Crystal & Symmetry & Functional & Average volume per atom [Å³ per atom] \\
\hline
Ni1 O2 Zn1 & P4/mmm & r²SCAN & 9.4 \\